compound  space group  method  result
InCdNO  No. 26  r2SCAN  cell volume (8 atoms) 128.3 Å³
GeW2S6  No. 164  r2SCAN+rVV10  volume of the conventional unit cell 167.5 Å³; number of atoms in the cell 9